Simulation summary

Crystal; Space group; Functional; Result
Ba₄LiSb₃O₁₂; No. 229; r²SCAN; "root-mean-square displacement of Li along one axis at 0 K 0.112 Å; root-mean-square displacement of Ba along one axis at 0 K 0.036 Å; root-mean-square displacement of Sb along one axis at 0 K 0.028 Å; root-mean-square displacement of O along one axis at 0 K 0.060 Å"
ScLaGe; No. 139; r²SCAN; "root-mean-square displacement of La along one axis at 0 K 0.037 Å; root-mean-square displacement of Sc along one axis at 0 K 0.051 Å; root-mean-square displacement of Ge along one axis at 0 K 0.043 Å"
Al₂₀Cr₂La; No. 227; r²SCAN; "root-mean-square displacement of La along one axis at 0 K 0.033 Å; root-mean-square displacement of Cr along one axis at 0 K 0.040 Å; root-mean-square displacement of Al along one axis at 0 K 0.056 Å"
Sn₂Nb; No. 70; r²SCAN; "root-mean-square displacement of Nb along one axis at 0 K 0.034 Å; root-mean-square displacement of Sn along one axis at 0 K 0.041 Å"
IrZr; No. 63; r²SCAN; "root-mean-square displacement of Zr along one axis at 0 K 0.035 Å; root-mean-square displacement of Ir along one axis at 0 K 0.031 Å"
neodymium oxytungstate (Nd₂WO₆); No. 19; r²SCAN; "root-mean-square displacement of Nd along one axis at 0 K 0.032 Å; root-mean-square displacement of W along one axis at 0 K 0.028 Å; root-mean-square displacement of O along one axis at 0 K 0.057 Å"
Rb2LiCrI6; C2/m; r2SCAN+U+rVV10; "root-mean-square displacement of Rb along one axis at 0 K 0.067 Å; root-mean-square displacement of Li along one axis at 0 K 0.111 Å; root-mean-square displacement of Cr along one axis at 0 K 0.048 Å; root-mean-square displacement of I along one axis at 0 K 0.050 Å"
gallium fluoride (GaF₃); No. 63; r²SCAN; "root-mean-square displacement of Ga along one axis at 0 K 0.037 Å; root-mean-square displacement of F along one axis at 0 K 0.061 Å"
Sr₃Li₄Si₂N₆; No. 12; r²SCAN; "root-mean-square displacement of Li along one axis at 0 K 0.080 Å; root-mean-square displacement of Sr along one axis at 0 K 0.043 Å; root-mean-square displacement of Si along one axis at 0 K 0.041 Å; root-mean-square displacement of N along one axis at 0 K 0.056 Å"
AlFeLa₃S₇; No. 173; r²SCAN; "root-mean-square displacement of La along one axis at 0 K 0.038 Å; root-mean-square displacement of Fe along one axis at 0 K 0.051 Å; root-mean-square displacement of Al along one axis at 0 K 0.051 Å; root-mean-square displacement of S along one axis at 0 K 0.053 Å"
ZnNiTiO4; Imma; r2SCAN+U; "root-mean-square displacement of Zn along one axis at 0 K 0.041 Å; root-mean-square displacement of Ni along one axis at 0 K 0.039 Å; root-mean-square displacement of Ti along one axis at 0 K 0.042 Å; root-mean-square displacement of O along one axis at 0 K 0.052 Å"
ScCuSe₂; No. 12; r²SCAN; "root-mean-square displacement of Cu along one axis at 0 K 0.051 Å; root-mean-square displacement of Sc along one axis at 0 K 0.049 Å; root-mean-square displacement of Se along one axis at 0 K 0.041 Å"
VCr₂InO₆; No. 146; r2SCAN+U; "root-mean-square displacement of In along one axis at 0 K 0.032 Å; root-mean-square displacement of Cr along one axis at 0 K 0.035 Å; root-mean-square displacement of V along one axis at 0 K 0.037 Å; root-mean-square displacement of O along one axis at 0 K 0.052 Å"
magnesium tin nitride (MgSnN₂); No. 122; r²SCAN; "root-mean-square displacement of Mg along one axis at 0 K 0.050 Å; root-mean-square displacement of Sn along one axis at 0 K 0.032 Å; root-mean-square displacement of N along one axis at 0 K 0.052 Å"
gold(III) oxide (Au₂O₃); No. 43; r²SCAN; "root-mean-square displacement of Au along one axis at 0 K 0.028 Å; root-mean-square displacement of O along one axis at 0 K 0.052 Å"
Pd₇Se₄; No. 18; r²SCAN; "root-mean-square displacement of Pd along one axis at 0 K 0.040 Å; root-mean-square displacement of Se along one axis at 0 K 0.040 Å"
FeSr₂F₇; No. 14; r2SCAN+U; "root-mean-square displacement of Sr along one axis at 0 K 0.040 Å; root-mean-square displacement of Fe along one axis at 0 K 0.040 Å; root-mean-square displacement of F along one axis at 0 K 0.063 Å"
NiSb2; Pnnm; r²SCAN; "root-mean-square displacement of Ni along one axis at 0 K 0.041 Å; root-mean-square displacement of Sb along one axis at 0 K 0.036 Å"
kotoite-type nickel orthoborate; -; r2SCAN+U; "root-mean-square displacement of Ni along one axis at 0 K 0.039 Å; root-mean-square displacement of B along one axis at 0 K 0.051 Å; root-mean-square displacement of O along one axis at 0 K 0.052 Å"
Rb3NpO4(OH)2·3H2O; C2/c; r²SCAN; "root-mean-square displacement of Rb along one axis at 0 K 0.055 Å; root-mean-square displacement of Np along one axis at 0 K 0.034 Å; root-mean-square displacement of O along one axis at 0 K 0.076 Å; root-mean-square displacement of H along one axis at 0 K 0.135 Å"
Al₂CaP₂; No. 194; r²SCAN; "root-mean-square displacement of Ca along one axis at 0 K 0.051 Å; root-mean-square displacement of Al along one axis at 0 K 0.053 Å; root-mean-square displacement of P along one axis at 0 K 0.050 Å"
manganese silicon nitride (MnSiN₂); No. 33; r²SCAN; "root-mean-square displacement of Mn along one axis at 0 K 0.042 Å; root-mean-square displacement of Si along one axis at 0 K 0.039 Å; root-mean-square displacement of N along one axis at 0 K 0.050 Å"
CaNi₂FeP₃O₁₂; No. 74; r2SCAN+U; "root-mean-square displacement of Ca along one axis at 0 K 0.057 Å; root-mean-square displacement of Ni along one axis at 0 K 0.039 Å; root-mean-square displacement of Fe along one axis at 0 K 0.038 Å; root-mean-square displacement of P along one axis at 0 K 0.039 Å; root-mean-square displacement of O along one axis at 0 K 0.055 Å"
dysprosium stannate (Dy₂Sn₂O₇); No. 227; r²SCAN; "root-mean-square displacement of Dy along one axis at 0 K 0.032 Å; root-mean-square displacement of Sn along one axis at 0 K 0.028 Å; root-mean-square displacement of O along one axis at 0 K 0.054 Å"